First-principles data

ordered LaIn0.2Ga0.8 (P4/mmm) by r²SCAN -> unscreened free-carrier plasma energy ħω_p 3.26 eV, smallest eigenvalue of the unscreened plasma frequency tensor 2.86 eV, energy of the lowest plasmon mode 12.35 eV, −Re(ε)/Im(ε) at a wavelength of 633 nm 0.12, αs (opaque sample) 37 %, VLT (10 nm film) 18 %
tin iridium sulfide SnIrS3 (P21/m) by r2SCAN+rVV10 -> unscreened free-carrier plasma energy ħω_p 1.54 eV, smallest eigenvalue of the unscreened plasma frequency tensor 1.18 eV, energy of the lowest plasmon mode 20.12 eV, onset of interband transitions 0.46 eV, αs (opaque sample) 60 %, VLT (10 nm film) 35 %
intermetallic Sr2Pt2Sn3 (C2/m) by r²SCAN -> unscreened free-carrier plasma energy ħω_p 3.94 eV, smallest eigenvalue of the unscreened plasma frequency tensor 3.30 eV, energy of the lowest plasmon mode 12.07 eV, −Re(ε)/Im(ε) at a wavelength of 633 nm 0.24, αs (opaque sample) 41 %, VLT (10 nm film) 28 %
lanthanum nickel germanide LaNi2Ge2 (I4/mmm) by r²SCAN -> unscreened free-carrier plasma energy ħω_p 4.65 eV, smallest eigenvalue of the unscreened plasma frequency tensor 4.29 eV, αs (opaque sample) 48 %, VLT (10 nm film) 36 %, mean ε2 over 800–2500 nm (interband only, no Drude term) 18
titanium gallium silicide Ti2GaSi3 (Amm2) by r²SCAN -> unscreened free-carrier plasma energy ħω_p 3.59 eV, smallest eigenvalue of the unscreened plasma frequency tensor 2.75 eV, energy of the lowest plasmon mode 18.41 eV, αs (opaque sample) 47 %, VLT (10 nm film) 20 %, hyperbolic bandwidth 0.00 eV
SrNi2Pt3 (P6/mmm) by r²SCAN -> unscreened free-carrier plasma energy ħω_p 3.66 eV, smallest eigenvalue of the unscreened plasma frequency tensor 3.05 eV, −Re(ε)/Im(ε) at a wavelength of 633 nm 0.43, αs (opaque sample) 33 %, VLT (10 nm film) 21 %, hyperbolic bandwidth 0.00 eV
scandium gold silicide Sc2AuSi2 (P4/mbm) by r²SCAN -> unscreened free-carrier plasma energy ħω_p 3.44 eV, smallest eigenvalue of the unscreened plasma frequency tensor 3.28 eV, energy of the lowest plasmon mode 15.99 eV, αs (opaque sample) 49 %, VLT (10 nm film) 26 %, hyperbolic bandwidth 0.00 eV
intermetallic TaPdPt3 (C2/c) by r²SCAN -> unscreened free-carrier plasma energy ħω_p 3.60 eV, smallest eigenvalue of the unscreened plasma frequency tensor 2.86 eV, αs (opaque sample) 40 %, VLT (10 nm film) 17 %, hyperbolic bandwidth 0.00 eV, mean ε2 over 800–2500 nm (interband only, no Drude term) 46
Y4HfP5 (I4/mmm) by r²SCAN -> unscreened free-carrier plasma energy ħω_p 3.55 eV, smallest eigenvalue of the unscreened plasma frequency tensor 3.18 eV, energy of the lowest plasmon mode 0.93 eV, onset of interband transitions 0.90 eV, width of the transparent region above the plasmon frequency 0.00 eV, αs (opaque sample) 62 %
intermetallic SrPdGa2 (R-3m) by r²SCAN -> unscreened free-carrier plasma energy ħω_p 5.23 eV, smallest eigenvalue of the unscreened plasma frequency tensor 2.69 eV, energy of the lowest plasmon mode 12.32 eV, −Re(ε)/Im(ε) at a wavelength of 633 nm 0.95, αs (opaque sample) 41 %
intermetallic Mg8RuSn2 (Immm) by r²SCAN -> unscreened free-carrier plasma energy ħω_p 3.74 eV, smallest eigenvalue of the unscreened plasma frequency tensor 3.58 eV, energy of the lowest plasmon mode 12.23 eV, αs (opaque sample) 41 %, VLT (10 nm film) 12 %, hyperbolic bandwidth 0.00 eV
ordered TiZnGa0.5Al0.5 (P-6m2) by r²SCAN -> unscreened free-carrier plasma energy ħω_p 2.78 eV, smallest eigenvalue of the unscreened plasma frequency tensor 2.09 eV, energy of the lowest plasmon mode 15.78 eV, αs (opaque sample) 49 %, VLT (10 nm film) 33 %, hyperbolic bandwidth 0.00 eV
intermetallic HfPd8Sn2 (C2/m) by r²SCAN -> unscreened free-carrier plasma energy ħω_p 3.52 eV, smallest eigenvalue of the unscreened plasma frequency tensor 3.14 eV, αs (opaque sample) 41 %, VLT (10 nm film) 23 %, hyperbolic bandwidth 0.00 eV, mean ε2 over 800–2500 nm (interband only, no Drude term) 44
La6N3SeS2 (C2/m) by r²SCAN -> unscreened free-carrier plasma energy ħω_p 3.43 eV, smallest eigenvalue of the unscreened plasma frequency tensor 3.06 eV, energy of the lowest plasmon mode 1.84 eV, width of the transparent region above the plasmon frequency 0.00 eV, αs (opaque sample) 60 %, VLT (10 nm film) 88 %
PrAu3Al7 (R-3c) by r²SCAN -> unscreened free-carrier plasma energy ħω_p 3.61 eV, smallest eigenvalue of the unscreened plasma frequency tensor 2.33 eV, energy of the lowest plasmon mode 15.01 eV, αs (opaque sample) 42 %, VLT (10 nm film) 15 %, hyperbolic bandwidth 0.00 eV
Sr2Pd5In4 (Fmmm) by r²SCAN -> unscreened free-carrier plasma energy ħω_p 3.39 eV, smallest eigenvalue of the unscreened plasma frequency tensor 2.80 eV, energy of the lowest plasmon mode 9.03 eV, −Re(ε)/Im(ε) at a wavelength of 633 nm 0.61, αs (opaque sample) 38 %, VLT (10 nm film) 40 %